Simulation summary

Task: estimate the HSE06 result for TlReO4 in I41/a.
Answer: calculated smallest valence-to-conduction band separation at the same k-point 3.82 eV and calculated Eg^SOC 3.68 eV

Q: What does GFN1-xTB (tight binding) give for ordered Ge0.625Si0.375 in No. 160?
A: The calculated E_gap is 0.31 eV.